First-principles data

Li6Sb2S7 (space group C2/m) by r2SCAN => states at Fermi level with spin-orbit coupling 0.06 per eV per atom
Y2In3SnTe6 (space group C2/m) by r2SCAN+rVV10 => states at Fermi level with spin-orbit coupling 0.30 per eV per atom